{"compound": "LaIrZn2Al", "space_group": "Imm2", "method": "r2SCAN meta-GGA", "width of hyperbolic range [eV]": 0.00, "mean interband ε2 from 800 to 2500 nm": 51}
{"compound": "AcRhO3", "space_group": "Pnma", "method": "r2SCAN meta-GGA", "density [g/cm³]": 9.56, "energy above competing phases [meV/atom]": -82, "cohesive energy [eV/atom]": 5.85}